Computed values

crystal  symmetry  system  functional  calculated E_g [eV]  experiment
monoclinic Lu4O5S  C2/c  -  DD-RSH-CAM with spin-orbit coupling  6.14  -
monoclinic LaSiTe  P21/m  ISPIN = 1  r2SCAN  0.00  -
trigonal AlCaSiH  P3m1  -  HSE06@PBE  0.74  -
rhombohedral YKTe2  R-3m  -  HSE06  2.03  -
AlPO4  I-4  -  GW (G0W0@PBEsol)  9.02  AlPO4 (phase not stated): optical gap = 8.1 eV
YCo2Ge2  I4/mmm  -  LDA  0.00  -
PbF2  P212121  (001) surface, 8.0 Å film  HSEsol  5.71  bulk PbF2 (phase not stated): band gap = 5.8 eV (300 K)
tetragonal titanium trialuminide (TiAl3)  P4/mmm  -  LAK  0.00  TiAl3 (phase not stated): band gap = 0 eV (metallic, no gap)
orthorhombic Al2GaAs3  Imm2  -  GLLB-SC  2.42  -
trigonal AlGaInN3  P3m1  ε_biax = +1.5% in the (0001) plane  HSE06@PBE  1.64  -
tetragonal SnHg2Se4  I-4  -  HSE06  1.01  -
rhombohedral Bi2PdYLi3  R3m  -  HSE06  0.21  -
MoSe2  -  sheet  HSE06  1.91  -
rhombohedral MoTeSe  R3m  +3% (0001) biaxial strain, out-of-plane dimension fixed  GW (G0W0@PBE)  0.82  -
tetragonal AuNaCs2F6  I4/mmm  -  r2SCAN+rVV10  1.71  -
tetragonal ScTlF4  I4/mcm  -  r2SCAN  4.88  -
K2PtBr4  P4/mmm  -1% biaxial strain in the (001) plane  PBEsol  1.38  -
orthorhombic cesium thorate (Cs2ThO3)  Cmc21  -  HSE06  4.00  -
monoclinic BiLaTe3  C2/m  -  HSE06  1.13  -
cubic SnCa3Se4  Pm-3m  -  HSE06  0.32  -
AlB2-type titanium diboride  P6/mmm  under uniaxial strain of -2.4% in the [1-100] direction  revPBE  0.00  unstrained TiB2 (P6/mmm): band gap = 0 eV (a metal, no gap)
rhombohedral Mo6HgS8  R-3  -  r2SCAN  0.00  -
Mg3PbS4  Pm-3m  -  HSE06  0.00  -
BaAlSiH  P3m1  -2.4% uniaxial strain along [0001], other dimensions held  GLLB-SC  1.53  -